LiAgS (Fddd)
functional: HSE
calculated band gap Eg: 2.23 eV

Cu interstitial at the 7-fold CoSi₂(001)/Si(001) interface, at a coverage of 1.69 × 10¹⁴ atoms cm⁻²
functional: r²SCAN
remark: another sort of site lies lower; a lone dopant may differ; an idealized interface; this method failed its lab check
ΔΦBn (doped − undoped): 0.00 eV

SiSeS (Cmmm), P on Si's site
functional: r2SCAN+rVV10 with HSE06 band edges
ZPL energy for hole capture by the 0 charge state: 1.56 eV
relaxation energy for hole capture in charge state 0: 0.89 eV
mean energy of the phonons coupled to hole capture by a centre of charge 0: 26 meV
lower bound on the Huang–Rhys factor S for hole capture in charge state 0: 33.9
classical NMP hole-capture barrier (initial charge state 0): 0.13 eV
free-to-bound emission peak (radiative hole capture, initial q = 0): 0.67 eV

CuMgVO₄ (Cmcm), point defect Fe_{Mg}
functional: r2SCAN with HSE06 band edges
number of unpaired electrons in the +1 charge state: 5
number of unpaired electrons in the 0 charge state: 4
number of unpaired electrons in the -1 charge state: 3

K2LiMoCl6 (R-3m)
functional: r2SCAN+U+rVV10
VB1–VB2 splitting in the spin channel of the VBM: 0.05 eV

Nb4AgSnC2 (P-6m2)
functional: r²SCAN
G: 67.2 GPa
modulus of elasticity in tension: 178 GPa
Poisson ratio (ν): 0.32
ρ_calc: 8.31 g/cc
bulk modulus of elasticity: 167 GPa
universal anisotropy: 0.19

FeAsS (Pmn2₁)
functional: r²SCAN
electron occupation of the 3p subshell per sulfur atom: 4.4
occupied S 3p band center relative to the Fermi level: -4.98 eV

AgAlBr₄ (P4̄2c)
functional: r2SCAN+rVV10
zz component of the Br electric-field-gradient tensor in its principal axis system: 24.8 ×10²¹ V/m²
electric field gradient asymmetry η at the bromine nucleus: 0.72
magnitude of the Br quadrupole coupling constant: 185 MHz
highest-frequency Br NQR line: 100 MHz

BaPdZn₆ (P4/mmm)
functional: r²SCAN
closest Pd–Zn contact distance: 2.58 angstrom
first-neighbor distance r(Zn–Zn): 2.60 angstrom
closest Ba–Zn contact distance: 3.43 angstrom

C2As2F12N2Te4 (P21/c), at 2 GPa
functional: optB86b-vdW
calculated band gap Eg: 1.55 eV

WMoPt₄ (P4/mmm), uniaxial strain ∥ [001]: +1.6%
functional: optB88-vdW
DOS near EF (about ±0.2 eV): 0.707 states/eV per atom
uniaxial normal stress (compression negative): 4.445 GPa

In₂Al₂P₃As (P3m1), neutral point defect V_{Al} (next to 1 As and 3 P), 32-atom host supercell, chemical potentials taken from the elemental phases
functional: r²SCAN
formation enthalpy: 4.88 eV

cubic ZnTe(110) on cubic MgS(100)
functional: r2SCAN+rVV10 with HSE06 band edges
valence band step from the substrate to the film: 0.50 eV
conduction band step from the substrate to the film: -1.30 eV

WNiP₂ (P6₃/mmc)
functional: r²SCAN
electrical resistivity along the a axis at room temperature: 24 μΩ cm
electrical resistivity along the c axis at room temperature: 21 μΩ cm

La₅GaTe₄ (I4/m)
functional: GGA-PBEsol
G: 29 GPa
modulus of elasticity in tension: 74 GPa

1T-RhTe₂
functional: PBEsol + spin-orbit coupling
superconducting pairing gap: 0.27 meV
relative spread of SC gap values: 42 %
λL: 49 nm
ξ: 320 nm
phonon-enhanced Sommerfeld coefficient: 6.0 mJ/(K² mol of formula units)
sum of the spin-up and spin-down DOS at the Fermi energy: 0.53 per eV per atom